compound & space group & functional & result \\
\hline
PbWO4 & P3121 & PBE & cell volume 403.2 Å³; number of atoms in the cell 18 \\
Ir$_3$Nb$_4$Rh & No. 47 & PBEsol & unit cell volume 124.0 Å³; number of atoms in the cell 8 \\
AsBi$_2$PSn$_2$Zn$_2$ & No. 1 & PBEsol & cell volume 226.2 Å³; number of atoms in the cell 8 \\
BaSrTi2O6 & R3m & PET-OMAD-S (machine-learned potential) & unit cell volume (hexagonal axes) 368.7 Å³; number of atoms in the cell 30 \\
β-BW & No. 63 & PET-MAD-S 1.6 (machine-learned potential) & unit cell volume (Z = 4) 82.77 Å³ \\
CaMgO$_2$ & No. 59 & LDA & unit-cell volume 88.62 Å³; number of formula units Z 2; volume per atom 11.08 Å³ \\
Cr2SeSCl2 & Pmm2 & r2SCAN+rVV10 & unit cell volume 123.9 Å³; number of atoms in the cell 6; volume per atom 20.65 Å³ \\
Ge & No. 12 & PBEsol & volume of the conventional unit cell (16 atoms) 382.6 Å³ \\
Cd$_2$Zr & No. 139 & PBE & volume of the conventional unit cell (Z = 2) 128.7 Å³ \\
CuF$_5$Ni & No. 15 & r2SCAN+U & unit cell volume (Z = 4) 338.2 Å³ \\
HgLi$_2$S$_2$Se$_2$Si & No. 42 & HISS+SOC & cell volume (Z = 4) 700.2 Å³; volume per atom 21.88 Å³ \\
Cu$_2$InTa$_2$ & No. 139 & PBEsol & unit cell volume (Z = 2) 163.8 Å³ \\
Al$_3$CoNiPt & No. 38 & PET-OMat-S (machine-learned potential) & unit-cell volume 155.0 Å³; number of formula units Z 2; volume per atom 12.92 Å³ \\
Cu & Fm-3m & PBEsol & unit cell volume 45.39 Å³; number of atoms in the cell 4 \\
Ga$_2$NiSe$_4$ & No. 111 & AM05 & conventional cell volume 159.1 Å³; number of formula units Z 1 \\
SmNi4Si & Cmmm & r2SCAN & volume of the conventional unit cell 163.0 Å³; number of formula units Z 2; volume per atom 13.58 Å³ \\
AgW$_3$ & No. 10 & EAM (force field) & cell volume 66.92 Å³; number of atoms in the cell 4 \\
AgCa$_2$Ni & No. 12 & r2SCAN & volume of the unit cell (64 atoms) 1638 Å³ \\
PdSi$_2$Zr$_2$ & No. 71 & MACE-MPA-0 (machine-learned potential) & volume of the unit cell 169.5 Å³; number of formula units Z 2 \\
ScFe6Ga6 & Immm & PBE & conventional cell volume (Z = 2) 361.1 Å³ \\
AgCsPtTe$_2$ & No. 10 & r2SCAN & unit cell volume 158.2 Å³; number of atoms in the cell 5 \\
As$_2$BaMgOSr$_2$ & No. 107 & MACE-MPA-0 (machine-learned potential) & unit-cell volume (14 atoms) 380.4 Å³; volume per atom 27.17 Å³ \\
Sn2NbTe2 & I4/mmm & r2SCAN+D3(BJ) & volume of the conventional unit cell (Z = 2) 250.8 Å³ \\
Cs$_3$NiO$_6$ & No. 2 & r2SCAN+U & unit cell volume 453.0 Å³; number of atoms in the cell 20 \\
Mg3Hg & Pm-3m & PBEsol & cell volume V 82.59 Å³; number of atoms in the cell 4 \\
Ag$_2$GaInS$_4$ & No. 121 & r2SCAN & cell volume 367.5 Å³; number of formula units Z 2; volume per atom 22.97 Å³ \\
Ga$_2$GeMgO$_6$ & No. 14 & r2SCAN & unit-cell volume (40 atoms) 426.4 Å³ \\
Au$_4$HfMgZn$_2$ & No. 123 & MACE-MPA-0 (machine-learned potential) & unit cell volume 139.9 Å³; number of atoms in the cell 8 \\
SiZnZr$_4$ & No. 124 & r2SCAN & cell volume V (Z = 2) 237.0 Å³ \\
L11 CoPt & No. 166 & MEAM (force field) & volume of the conventional unit cell (hexagonal axes) 81.73 Å³; number of atoms in the cell 6; volume per atom 13.62 Å³ \\
NPaSe & No. 166 & r2SCAN+rVV10 & cell volume V (hexagonal axes) 373.5 Å³; number of formula units Z 6 \\
O$_2$Si & No. 9 & mBEEF & unit cell volume 365.8 Å³; number of atoms in the cell 24 \\